monoclinic niobium pentoxide [P2₁/m, monoclinic] was studied in SCAN+rVV10, where its cell volume V equals 171.2 Å³ and its number of atoms in the cell equals 14.

monoclinic lanthanum dititanate [P2₁, monoclinic] was studied in r2SCAN+D3(BJ), where its cell volume V equals 553.8 Å³ and its number of atoms in the cell equals 44.

orthorhombic WAsO₄ [Pmm2, orthorhombic] was studied in r2SCAN+rVV10, where its volume of the unit cell equals 94.14 Å³, its number of formula units Z equals 1 and its volume per atom equals 15.69 Å³.

Within SevenNet-l3i5 (machine-learned potential), orthorhombic Fe₃CoIr₃In [Pmmm, orthorhombic] is found to have a volume of the unit cell of 111.4 Å³, a number of atoms in the cell of 8 and a volume per atom of 13.93 Å³.

cubic Pd₇Ni [Fm3̄m, cubic] was studied in DFT-r2SCAN, where its volume of the conventional unit cell (Z = 4) equals 464.8 Å³ and its volume per atom equals 14.53 Å³.

rhombohedral Pb₂Zn₃S₂Te₃ [R3m, rhombohedral] was studied in PET-OMat-S (machine-learned potential), where its volume of the unit cell (hexagonal axes, Z = 3) equals 950.8 Å³.

MgYAgAu [I4/mmm] was studied in r2SCAN+SOC, where its volume of the conventional unit cell (Z = 4) equals 328.7 Å³ and its volume per atom equals 20.54 Å³.

tetragonal Sr₄PbSe₅ [I4/m, tetragonal] was studied in DFT-PBEsol, where its conventional cell volume (Z = 2) equals 590.3 Å³.

Within DFT-r2SCAN, tetragonal Ba₂Ti₂O₅ [P4/mmm, tetragonal] is found to have a unit-cell volume of 129.3 Å³ and a number of formula units Z of 1.

hexagonal LaRu₃Si₂ [P6/mmm, hexagonal] was studied in DFT (LDA), where its unit cell volume equals 96.20 Å³, its number of formula units Z equals 1 and its volume per atom equals 16.03 Å³.

Ba2CuTeO6 [C2/m] was studied in DFT-r2SCAN, where its unit-cell volume equals 568.4 Å³, its number of atoms in the cell equals 40 and its volume per atom equals 14.21 Å³.

Within DFT-PBEsol, cubic TiCoNiAl [F4̄3m, cubic] is found to have a volume of the unit cell (Z = 4) of 194.5 Å³.

BaLaZnTaO6 [Pc] was studied in DFT-HSE06, where its cell volume V (Z = 2) equals 265.6 Å³ and its volume per atom equals 13.28 Å³.

SrIn2S2Se2 [Cccm] was studied in DFT-PBEsol, where its unit cell volume equals 751.3 Å³ and its number of formula units Z equals 4.

Zr₂InC MAX phase was studied in DFT-r2SCAN, where its cell volume (Z = 2) equals 147.3 Å³.

monoclinic Ca₃La₃Rh₃PdPt₂ [C2, monoclinic] was studied in HISS, where its cell volume equals 564.2 Å³ and its number of atoms in the cell equals 24.